DFT results

formula; symmetry; theory; result
Al2B2P3As; P3m1; HISS; "cell volume V 129.4 Å³; number of formula units Z 1"
Y2Ni4AlSi3; P-4m2; vdW-DF-cx; "volume of the unit cell 149.8 Å³; number of formula units Z 1; volume per atom 14.98 Å³"
CSi3O8; Fmm2; SevenNet-l3i5 (machine-learned potential); "unit cell volume 753.6 Å³; number of formula units Z 4; volume per atom 15.70 Å³"
Al₂TiO₅ (dialuminium titanium pentaoxide); C2/c; r²SCAN; volume of the unit cell (32 atoms) 300.2 Å³
hexagonal copper(II) sulphide; -; GGA-PBE; unit cell volume (Z = 6) 206.9 Å³
SbTeSe₃; P2₁/m; r2SCAN+rVV10; cell volume (Z = 2) 317.5 Å³
Be₄Ac₃YO₁₀; P1; r²SCAN; "conventional cell volume 212.2 Å³; number of atoms in the cell 18; volume per atom 11.79 Å³"
Li₃TaO₄ (trilithium tantalate); P2/c; HSE; "unit cell volume 447.4 Å³; number of atoms in the cell 48"
B2 TiRu; Pm-3m; r²SCAN; "volume of the conventional unit cell 28.92 Å³; number of atoms in the cell 2"
Ga₂SrBr₆; R3; vdW-DF-cx; "unit-cell volume (hexagonal axes, Z = 3) 931.5 Å³; volume per atom 34.50 Å³"
Ba2TiSnO6; Fm-3m; DFT-LDA; volume of the conventional unit cell (Z = 4) 521.1 Å³
Ag₁₀SiGe; Imm2; HSE12; "unit cell volume 416.3 Å³; number of formula units Z 2"
Bi₂CaSiO₆; P2₁/c; r²SCAN; "volume of the unit cell 580.0 Å³; number of formula units Z 4"
BaZnGe3; I4mm; GGA-PBEsol; "unit cell volume 218.6 Å³; number of atoms in the cell 10"
Al₅PtGd₃; P6̄2m; r²SCAN; "volume of the conventional unit cell 188.8 Å³; number of atoms in the cell 9"
Mn₂SrO₈; Fddd; r2SCAN+U; unit cell volume (88 atoms) 1332 Å³